crystal; space group; system; theory; unit-cell parameter a [Å]; length of lattice vector b [Å]; length of lattice vector c [Å]; average distance from the dopant site to its 6 nearest neighbors [Å]; ΔV/V (per-atom volumes) [%]
Zn3V2O8; Cmce; P substituting for Zn (site 1 of 2), 1 in 6; DFT-r2SCAN; 5.886; 11.74; 8.041; 1.738; -3.547